First-principles data

We ran r2SCAN on ZrTi2Ru in F-43m and found that its bulk modulus B is 141 GPa. We ran r2SCAN on Ba2Th3Sn3C in P63/mcm and found that its bulk modulus B is 49 GPa. We ran r2SCAN on WMoCo2P4 in P-6m2, No. 187 and found that its bulk modulus B is 224 GPa. When Ti2V3Cu in R-3m, No. 166 is calculated with SevenNet-0 (machine-learned potential), the bulk modulus B is 152 GPa. We ran PET-OMat-S (machine-learned potential) on Cu2ZnTiS2Se2 in Ama2, No. 40 and found that its bulk modulus B is 63 GPa. We ran r2SCAN+rVV10 on Ca2PbTe3 in I4/mmm, No. 139 and found that its bulk modulus B is 43 GPa. When Ag12PdAu3Te6Cl2 in R32, No. 155 is calculated with r2SCAN+rVV10, the bulk modulus B is 50 GPa. When HfTi3Sn2C2 in P3m1 is calculated with r2SCAN, the bulk modulus B is 144 GPa. When MoIr5 in P-62m, No. 189 is calculated with r2SCAN, the bulk modulus B is 367 GPa. We ran MACE-MPA-0 (machine-learned potential) on LiICl2 in P63/mmc, No. 194 and found that its bulk modulus B is 25 GPa. We ran r2SCAN+rVV10 on C11H6O4 in P-1, No. 2 and found that its bulk modulus B is 16 GPa. When RbFeCl3 in Pm-3m, No. 221 is calculated with r2SCAN, the bulk modulus B is 40 GPa. When B7N6Sb in R3m, No. 160 is calculated with PET-OMat-S (machine-learned potential) (remark: doubtful: the cell is unstable against strain in DFT), the bulk modulus B is 251 GPa. We ran PBEsol on AgZn2AlTe4 in I-42m, No. 121 and found that its bulk modulus B is 50 GPa. When Ba3Sr3Sb4As2 in P-62m, No. 189 is calculated with r2SCAN+rVV10, the bulk modulus B is 36 GPa. When MgVO3 in Cmcm, No. 63 is calculated with HISS, the bulk modulus B is 126 GPa. When BaZnMoF7 in P21/c, No. 14 is calculated with r2SCAN+U, the bulk modulus B is 59 GPa. When Cd3Co3Fe2O12 in Ia-3d, No. 230 is calculated with r2SCAN+U, the bulk modulus B is 137 GPa. When TaV6Mo2 in C2/m, No. 12 is calculated with r2SCAN, the bulk modulus B is 197 GPa. When Ca2Co2As2N in C2/m, No. 12 is calculated with r2SCAN, the bulk modulus B is 73 GPa. When Mg6PdAu2 in P-3m1, No. 164 is calculated with r2SCAN, the bulk modulus B is 67 GPa. When Sc2MgAu in P4/mmm, No. 123 is calculated with r2SCAN, the bulk modulus B is 82 GPa. When BaTa10W12As4 in P4/mmm, No. 123 is calculated with r2SCAN+rVV10, the bulk modulus B is 163 GPa. When ordered Hg0.2Cd0.8O in I4/m, No. 87 is calculated with r2SCAN, the bulk modulus B is 146 GPa.